DFT results

## SnF3 (No. 225)
GLLB-SC results
calculated band gap: 4.97 eV